| Crystal | Space group | System | Theory | Remark | Result |
|---|---|---|---|---|---|
| V | No. 51 | - | r²SCAN | elastically unstable | C11 216 GPa; C12 133 GPa; C13 200 GPa; C22 325 GPa; C23 119 GPa; C33 245 GPa |
| Al2 Hf1 Te5 | No. 12 | - | r²SCAN+rVV10 | - | net magnetic moment μ 0.00 μ_B/atom |
| Hf1 Sr2 Te4 | No. 55 | - | r²SCAN | - | effective mass of electrons 0.46 m_e |
| Rh4IrZn5 | P4/mmm | - | r²SCAN | - | energy width ΔE of the hyperbolic window 0.00 eV; ⟨ε_2^inter⟩ (800–2500 nm) 13 |
| Ir2 Ru1 Si5 Ti1 | No. 156 | on the lattice of TiRuNi2Si5 | MS2 | - | density of states N(E) averaged over approximately E_F ± 0.2 eV 0.480 states/eV per atom |
| C₂H₁₂Cl₄N₆Zn | No. 2 | - | r²SCAN with spin–orbit coupling | - | r2SCAN+SOC band gap 5.47 eV |
| C1 K3 O8 V1 | No. 8 | - | r²SCAN shifted to the HSE06 gap | - | refractive index in the long-wavelength limit 1.68; high-frequency dielectric constant 2.82; refractive index n (λ = 589 nm) 1.71; Δn(λ → ∞) 0.035; Δn at 589 nm 0.041; Abbe number (ν_d) 33 |
| Hf1 O6 Pb1 Sr2 | No. 14 | - | r²SCAN | - | nearest-neighbour bond length d(Hf–O) 2.08 Å; nearest-neighbour bond length d(Pb–O) 2.17 Å; nearest-neighbour bond length d(Sr–O) 2.51 Å |